First-principles data

Formula  Space group  Method  Remark  Result
Mn₂WO₅  P1̄  r2SCAN+U  -  magnetic moment 0.00 μB/formula unit
Mn₂RhCoGe₂  P6̄m2  PBEsol  another spin order may be lower  total magnetic moment 6.07 μB/formula unit